{"formula": "triclinic NaSbBr2F2", "sg": "P-1, triclinic", "case": "gap: HSE06, wavelength: 589, thickness: 500", "xc": "r2SCAN with independent particles and HSE06's gap", "polarization-dependent absorption edge shift [eV]": 0.27, "absorption coefficient at 589 nm [per μm]": 0.00, "independent-particle electronic dielectric constant": 3.85, "constringence": 16.1}
{"formula": "tetragonal Cs2SnI2Br4", "sg": "I4/mmm, tetragonal", "case": "gap: G0W0, wavelength: 450, thickness: 500", "xc": "r2SCAN+rVV10 with independent particles and G0W0's gap", "polarization-dependent absorption edge shift [eV]": 0.06, "absorption coefficient at 450 nm [per μm]": 0.03, "theoretical maximum solar cell efficiency for a film 500 nm thick [%]": 3.6, "independent-particle electronic dielectric constant": 3.58}